DFT results

| Crystal | Space group | Functional | Result |
|---|---|---|---|
| FeTaNb2Se10 | Pm, no. 6 | r²SCAN+rVV10 | magnetisation μ_0M 0.091 T; spin polarisation at the Fermi level 35 % |
| AgNi2IrO6 | R3, no. 146 | r²SCAN+U | magnetisation μ_0M 0.23 T; spin polarisation at the Fermi level -52 % |
| Cs2LiPuF6 | Fm-3m, no. 225 | DFT-r2SCAN | magnetisation μ_0M 0.33 T |
| KWO(P2O7) | P2_1/c, no. 14 | r²SCAN+U | magnetisation μ_0M 0.067 T |